HSE06+SOC predicts that n-type conduction in Zn₂GeSiN₄ (#82) has a Seebeck coefficient at 600 K (doping 1e+18 per cm³) of -420 μV/K, a Seebeck coefficient at 600 K (doping 1e+19 per cm³) of -229 μV/K and a Seebeck coefficient at 600 K (doping 1e+20 per cm³) of -79 μV/K.

r2SCAN+rVV10 gives C₁₀H₁₂Cu₂N₁₀O₂ (#14) a shear modulus of 7.9 GPa, a Young's modulus of 20.7 GPa, a Poisson ratio of 0.30, a density of 2.04 g/cm³, a hydrostatic bulk modulus of 15.9 GPa and a universal anisotropy index of 3.0.